We ran DFT-PBEsol on UZrC2 (uranium zirconium carbide) (R-3m, No. 166) and found that its magnetic moment is 0.00 μB per formula unit.
When Li6TiSi (lithium titanium silicide) (P4/nmm, No. 129) is calculated with DFT (r2SCAN), the net magnetic moment is 0.00 μB/formula unit.